| Compound | Symmetry | Theory | max. longitudinal piezo coefficient e [C m⁻²] | Highest longitudinal piezoelectric charge constant d [pC/N] | Highest shear-mode piezoelectric charge coefficient [pC/N] | Absolute value of the hydrostatic piezoelectric charge coefficient [pC/N] | Maximum longitudinal piezoelectric voltage coefficient g_33* [mV m/N] | Highest thickness coupling coefficient k_t² [%] |
|---|---|---|---|---|---|---|---|---|
| C4H2N5O6Rb | Pc | r²SCAN+rVV10 and r²SCAN | 0.19 | 10.1 | 19.6 | 3.1 | 244 | 2.7 |
| B3Ca4EuO10 | Cm | r²SCAN and HSE06 | 1.05 | 9.7 | 18.4 | 3.6 | 87.3 | 6.3 |
| BiO3Zn | R3 | DFT (r2SCAN) | 1.22 | 18.1 | 33.5 | 8.8 | 67.5 | 3.8 |
| As4CdGa4Se | R3m | DFT (r2SCAN) | 0.16 | 1.5 | 2.8 | 0.3 | 13.0 | 0.1 |
| Zn2AuGaTe4 | I-42m | r²SCAN+rVV10 and r²SCAN | 0.04 | 0.6 | 2.3 | 0.0 | 4.9 | 0.0 |
| wurtzite BeO | - | DFT (r2SCAN) | 0.26 | 0.6 | 0.8 | 0.1 | 9.8 | 0.2 |
| As2BaSrZn | Cmc2_1 | r²SCAN+rVV10 and r²SCAN | 1.12 | 37.8 | 51.2 | 9.6 | 172 | 12.7 |
| ZnFeTi(PO4)3 | R3c | r²SCAN+U and HSE06 | 0.21 | 1.3 | 1.2 | 0.6 | 13.9 | 0.2 |
| BiInNi2Zr2 | I-42d | DFT (r2SCAN) | 0.27 | 2.2 | 3.8 | 0.0 | 9.1 | 0.2 |
| Cr4NiS8Zn | F-43m | r²SCAN and HSE06 | 0.24 | 2.8 | 4.8 | 0.0 | 27.2 | 0.4 |
| ordered Mg0.5Cd0.5Te0.75Se0.25 | C2 | r²SCAN+rVV10 and r²SCAN | 0.17 | 4.4 | 7.9 | 0.4 | 57.0 | 0.5 |
| BeCrNd3S7 | P6_3 | r²SCAN and HSE06 | 0.86 | 12.3 | 14.2 | 3.1 | 85.5 | 5.1 |
| Ca3O4Zn | Pmn2_1 | DFT (r2SCAN) | 1.72 | 15.1 | 15.2 | 7.0 | 97.6 | 13.7 |
| 6H-SeZn | - | DFT (r2SCAN) | 0.02 | 0.3 | 0.6 | 0.2 | 3.4 | 0.0 |
| CdTe3Zn2 | Cc | r²SCAN+rVV10 and r²SCAN | 0.01 | 0.2 | 0.5 | 0.1 | 2.6 | 0.0 |
| alpha-BO7PZn3 | - | DFT (r2SCAN) | 1.08 | 11.7 | 19.4 | 2.4 | 115 | 7.3 |